Simulation summary

[G0W0+BSE] AlB2N3 (I-4m2, #119), 12 GPa: Eb (lowest direct exciton) = 0.306 eV, real part of the complex refractive index at 589 nm with excitonic effects = 2.119
[DFT-PBEsol] B7N4As3 (I-4m2, #119) (remark: without LO-TO splitting): highest optical phonon frequency at Γ = 985 cm-1
[r²SCAN with HSE06 band edges] strontium bismuth niobate (Cmc21, #36), V(Bi) center: (2+/3+) triple donor level above the valence band = 0.03 eV, (2+/3+) triple donor level below the conduction band = 3.61 eV, (1+/2+) double donor level above the valence band = 1.28 eV, (1+/2+) double donor level below the conduction band = 2.36 eV, (3-/1+) transition level above the valence band = 1.36 eV, (3-/1+) transition level below the conduction band = 2.28 eV
[DFT-r2SCAN] Ag5AuF8 (I-4, #82): 16 component of the elastic stiffness tensor in Voigt notation = -4.9 GPa
[DFT-HSE06] Sn2GeN4 (Fd-3m, #227): calculated minimum direct energy gap = 1.95 eV
[DFT-r2SCAN] omega-Zr (P6/mmm), at 600 K (remark: metallic, and in good metals electrons carry most of the heat; by r2SCAN, their part is 18 W/(m K) at 300 K; the lattice part leaves out scattering by electrons, so may be too high): κL,a = 4.1 W/(m K), b-direction phonon thermal conductivity kph = 4.1 W/(m K), phonon thermal conductivity parallel to c = 8.7 W/(m K)
[r²SCAN+rVV10] amorphous Zr0.9Ge0.05Te0.05O2 (remark: a learned potential made the glass): density d = 5.43 g/cm^3
[HSE06 + spin-orbit coupling] HfNiSi (Pnma, #62), electrons as charge carriers: Seebeck coefficient S at T = 600 K and doping concentration 1e+18 cm⁻³ = -34 uV/K, Seebeck coefficient S at T = 600 K and doping concentration 1e+19 cm⁻³ = -36 uV/K, Seebeck coefficient S at T = 600 K and doping concentration 1e+20 cm⁻³ = -46 uV/K, Seebeck coefficient S at T = 600 K and doping concentration 1e+21 cm⁻³ = -75 uV/K
[PET-OMAD-S+D3(BJ) (machine-learned potential)] indium antimonide, -1% [110] uniaxial strain: lowest Γ-point phonon frequency excluding acoustic modes (imaginary reported as negative) = 184.1 cm-1, directionally averaged lattice thermal conductivity κL at 300 K = 12.66 W/(m K), mean phonon thermal conductivity κph at 300 K, excluding phonon-isotope scattering = 12.74 W/(m K) [expt.: unstrained InSb (F-43m): thermal conductivity = 0.165 W/(cm K) (298 K)]
[DFT-r2SCAN] EuIr4In2Ge4 (I-42m): magnitude of ms(Eu) with SOC = 6.75 Bohr magnetons
[DFT-r2SCAN] Heusler Rh2MnGe: unscreened Drude plasma frequency ħω_p = 4.72 eV, energy of the lowest plasmon mode = 19.29 eV, solar absorptance at zero transmittance = 50 %, visible transmittance T_vis at a film thickness of 10 nm = 28 %, interband ε2 averaged over 800–2500 nm = 18
[r²SCAN+rVV10] Cu(110)/Y2Ti2O7(110), coincidence cell 2 (remark: this method failed a lab check: work of separation): ideal work of separation = 1.02 J m-2
[SevenNet-0 (machine-learned potential)] CsVCl6 (F-43m, #216): G_VRH = 2.56 GPa, E_Hill = 7.00 GPa, relative energy vs. the R-3m polymorph = -29.99 meV atom⁻¹, ν_VRH = 0.368, polycrystalline longitudinal sound velocity = 2.253 km/s, vt (polycrystal) = 1.031 km/s
[r²SCAN+rVV10 fit to orders] CaCr2Se4 (Fd-3m, #227): spin-wave bandwidth (total-energy mapping method) = 93 meV, paramagnetic Curie temperature θp by total-energy mapping of magnetic orders = 368 K, mean-field estimate of the Curie point from Jij fitted to spin-configuration energies = 368 K, magnon stiffness by total-energy mapping analysis = 121 meV Å²
[r²SCAN+rVV10] CsKCd2As2 (P4mm, #99): energy above hull (E_hull) = 15 meV atom⁻¹, cohesive energy Ec = 2.29 eV per atom, ρ_calc = 5.13 g/cm^3
[DFT-HSE06] Li2InAlSeS3 (P1, #1), +1.6% (001) biaxial strain, out-of-plane dimension fixed (remark: without LO-TO splitting): highest optical phonon frequency at Γ = 423 cm-1
[DFT-r2SCAN] CsNiHfS3 (Cmcm, #63): magnitude of ms(Ni) with SOC = 0.82 Bohr magnetons, net spin magnetisation including spin-orbit coupling = 1.00 μB per formula unit
[r²SCAN+rVV10] amorphous Ge0.28Se0.39S0.33 (remark: a learned potential made the glass; its conductivities tend to be high): Cahill-Watson-Pohl minimum thermal conductivity at T = 300 K = 0.26 W/(m K), Cahill-Pohl minimum thermal conductivity at high temperature = 0.27 W/(m K), longitudinal sound velocity = 2.21 km/s, S-wave velocity = 1.21 km/s
[DFT-PBEsol] SrRhSi6 (P4/mmm, #123): lowest Γ-point phonon frequency excluding acoustic modes (imaginary reported as negative) = 100.1 cm-1, phonon-limited in-plane resistivity ρab at 300 K = 11.33 uOhm cm, ρph(300 K) along c = 81.90 uOhm cm, electron-phonon coupling constant λ = 0.284, electron mean free path at 300 K = 15.55 nm
[r²SCAN with HSE06's shift] amorphous Sn0.4Ga0.27In0.24Zn0.09O1.655 (remark: a learned potential made the glass): real part of the refractive index at 633 nm = 2.048
[r²SCAN+rVV10] amorphous Ge0.31Sb0.11S0.58 (remark: a learned potential made the glass): harmonic lattice specific heat CV at 500 K = 0.440 kJ/(kg K), harmonic lattice specific heat CV at 600 K = 0.445 kJ/(kg K)
[DFT-HSE06] PtNi2Si4 (R-3m, #166), 3 GPa: lowest Γ-point phonon frequency excluding acoustic modes (imaginary reported as negative) = 76.26 cm-1
[DFT-r2SCAN] YMg4Cu (Cmmm, #65) (remark: metallic, and in good metals electrons carry most of the heat): electronic part of the thermal conductivity at 300 K derived from the electrical resistivity via the W–F law = 28 W/(m K), K/G = 1.98, longitudinal acoustic velocity = 5.14 km/s, speed of sound (transverse waves) = 2.83 km/s, vm = 3.15 km/s, Debye temperature = 334 K, lower limit of lattice thermal conductivity = 0.76 W/(m K)
[r²SCAN+rVV10 with HSE06 band edges] gallium(III) telluride (Cc, #9), V(Te) center, on the 4a site, fractional coordinates 0.13, 0.42, 0.36: ZPL position for hole capture by a center of charge -1 = 0.91 eV, Franck-Condon shift dFC for capture of a hole by a center of charge -1 = 0.29 eV, ⟨ħω⟩ (h⁺ capture, initial q = -1) = 12 meV, lower bound on the HR factor for hole capture at charge -1 = 23.8, classical activation energy for non-radiative capture of a hole by the defect with charge -1 = 0.34 eV, luminescence band maximum for radiative capture of a hole by the defect with charge -1 = 0.62 eV